DFT results

compound; space group; case; functional; calculated energy band gap [eV]
YLaH2Cl4; P-6m2; -; hybrid DFT (HSE06); 5.25
CsYZnCl6; P312; -; hybrid DFT (HSE06); 5.85
Al2GaInN3P; Imm2; -; hybrid DFT (HSE06); 0.45
Cu2Au; I4/mmm; (110) slab, film 4.3 angstroms in thickness; r2SCAN+SOC; 0.00
Rh5ZnS8; F-43m; -; hybrid DFT (HSE06); 0.85
FeMnCaP2; I-4m2; -; hybrid DFT (HSE06); 0.00
La4Ru3Cu; Pmm2; -; DFT-PBEsol; 0.00
K2CdO10Se2; P-1; -; hybrid DFT (HSE06); 4.00
Ni12CrSi3; P4/mmm; -; DFT (r2SCAN); 0.00
Sc2Si3; Fdd2; -; LDA (VWN); 0.00
PaCuCsTe3; Cmcm; -; hybrid DFT (HSE06); 1.67
WMo6Re2C9; P-6m2; -; DFT (r2SCAN); 0.00
BeHg3Te4; I-42m; -; GW (G0W0 from r2SCAN); 0.90
AlRh2; Pnma; -; DFT (r2SCAN); 0.00
Ni3N; P6322; -0.5% uniaxial strain along [1-100]; DFT-PBEsol; 0.00
MnHfF6; R-3; -; rev-vdW-DF2; 2.61
SnTa2Mg; P4/mmm; using the MgZr2Sn cell parameters; optB86b-vdW; 0.00
ordered Cd0.25Hg0.75Te; I-42m; -; r2SCAN+rVV10; 0.00
RuTlKF6; I-4m2; -; hybrid DFT (HSE06); 2.57
Zn3Sb2; P-1; (100) slab, film 16.9 angstroms in thickness; hybrid DFT (HSE06); 0.77
Bi3Zn4Ba2P; C222; (001)-plane biaxial strain: +3%; r2SCAN+SOC; 0.00
PbBPO5; P3121; (10-10)-plane biaxial strain: +2.4%; hybrid DFT (HSE06); 5.87
Sc2PdO4; P21/c; -; DFT (r2SCAN); 1.70
ordered In0.6Al0.4Sb; Imm2; (100) slab, film 4.5 angstroms in thickness; DFT (r2SCAN); 1.51